formula & symmetry & theory & remark & result \\
\hline
hexagonal KNa$_{3}$ & P6$_{3}$/mmc, No. 194 & DFT-r2SCAN & - & conventional cell volume 373.0 Å³; number of formula units Z 2; volume per atom 46.62 Å³ \\
hexagonal PrNi$_{2}$Si$_{3}$ & P6/mmm, No. 191 & DFT-PBEsol & - & conventional cell volume (6 atoms) 85.10 Å³ \\
chalcopyrite CuGaS2 & I-42d & DFT-r2SCAN & - & conventional cell volume 297.4 Å³; number of formula units Z 4; volume per atom 18.59 Å³ \\
tetragonal WRu$_{4}$ & I4/m, No. 87 & OFR2 & - & conventional cell volume 139.2 Å³; number of formula units Z 2 \\
tetragonal Tl$_{2}$ZnGeSe$_{4}$ & I-42m, No. 121 & r2SCAN+rVV10 & - & conventional cell volume (Z = 2) 412.6 Å³ \\
cubic Li$_{3}$Ge & Fm-3m, No. 225 & SevenNet-l3i5 (machine-learned potential) & - & conventional cell volume (Z = 4) 240.8 Å³ \\
orthorhombic AlGaN$_{2}$ & Cmmm, No. 65 & SCAN0 & - & conventional cell volume 178.2 Å³; number of formula units Z 4 \\
CaPd2P2 & I4/mmm & DFT-PBE & - & conventional cell volume (Z = 2) 169.9 Å³ \\
orthorhombic BeZn$_{2}$O$_{3}$ & Imm2, No. 44 & DFT-PBEsol & - & conventional cell volume (Z = 2) 118.5 Å³; volume per atom 9.877 Å³ \\
cubic Au$_{2}$Al & Fm-3m, No. 225 & EAM (force field) & - & conventional cell volume (12 atoms) 224.5 Å³ \\
orthorhombic BiSc$_{2}$AlN$_{4}$ & Pmmm, No. 47 & PBE0 & - & conventional cell volume (8 atoms) 95.87 Å³; volume per atom 11.98 Å³ \\
trigonal ScAl$_{2}$N$_{3}$ & P3m1, No. 156 & PET-MAD-S 1.6+D3(BJ) (machine-learned potential) & - & conventional cell volume (6 atoms) 69.69 Å³ \\
tetragonal BaGa$_{4}$Al$_{3}$ & P4/mmm, No. 123 & DFT-r2SCAN & - & conventional cell volume (8 atoms) 172.6 Å³ \\
tetragonal WGeSi & I4mm, No. 107 & revPBE & - & conventional cell volume (6 atoms) 88.17 Å³; volume per atom 14.70 Å³ \\
cubic ZrNbMnFe & F-43m, No. 216 & DFT (LDA) & - & conventional cell volume (Z = 4) 226.3 Å³ \\
tetragonal Sc$_{3}$TiIr$_{4}$ & P4/mmm, No. 123 & DFT-r2SCAN & - & conventional cell volume (Z = 1) 129.8 Å³ \\
tetragonal Ta$_{2}$Os$_{4}$BeSi & P4/mmm, No. 123 & DFT-r2SCAN & - & conventional cell volume 113.3 Å³; number of formula units Z 1; volume per atom 14.16 Å³ \\
orthorhombic Ti$_{4}$CuAg$_{5}$ & Amm2, No. 38 & DFT-HSE06 & - & conventional cell volume (Z = 2) 337.7 Å³; volume per atom 16.89 Å³ \\
rhombohedral ZnPbSSe & R3m, No. 160 & DFT-PBEsol & - & conventional cell volume (hexagonal axes, 12 atoms) 263.1 Å³; volume per atom 21.93 Å³ \\
rhombohedral InGa$_{5}$BN$_{7}$ & R3m, No. 160 & DFT-r2SCAN & - & conventional cell volume (hexagonal axes) 469.7 Å³; number of formula units Z 3 \\
RuNiGe & P4/nmm & r2SCAN+rVV10 & - & conventional cell volume 78.04 Å³; number of atoms in the cell 6 \\
hexagonal zinc sulfide & - & DFT-PBEsol & - & conventional cell volume (Z = 2) 76.99 Å³ \\
tetragonal Ba$_{8}$Ta$_{7}$ReO$_{16}$N$_{8}$ & P4mm, No. 99 & DFT-r2SCAN & - & conventional cell volume (Z = 1) 564.4 Å³ \\
monoclinic RuRhAl$_{2}$ & Pm, No. 6 & DFT-r2SCAN & - & conventional cell volume 158.2 Å³; number of atoms in the cell 12 \\
BiNbO3 & P21 & r2SCAN+rVV10 & - & conventional cell volume (80 atoms) 1266 Å³ \\
monoclinic In$_{2}$Al$_{2}$N$_{3}$As & Cm, No. 8 & BEEF-vdW & - & conventional cell volume 259.1 Å³; number of formula units Z 2 \\
orthorhombic silicon carbide (SiC) & Imm2, No. 44 & DFT-HSE06 & - & conventional cell volume (16 atoms) 186.7 Å³ \\
tetragonal Mg$_{6}$LaHf & P4/mmm, No. 123 & DFT (LDA) & - & conventional cell volume (8 atoms) 180.9 Å³; volume per atom 22.61 Å³ \\
inverse Heusler Fe$_{2}$CoGe & - & revTPSS & - & conventional cell volume 179.6 Å³; number of atoms in the cell 16; volume per atom 11.22 Å³ \\
InAlP2 & R-3m & DFT-PBE & - & conventional cell volume (hexagonal axes) 224.8 Å³; number of formula units Z 3; volume per atom 18.73 Å³ \\
monoclinic Tl$_{2}$ReCl$_{2}$Br$_{4}$ & C2/m, No. 12 & PET-OMat-S (machine-learned potential) & not the ground state & conventional cell volume 574.4 Å³; number of atoms in the cell 18 \\
monoclinic NaSbTe$_{2}$ & C2/c, No. 15 & DFT-r2SCAN & - & conventional cell volume (16 atoms) 534.4 Å³; volume per atom 33.40 Å³ \\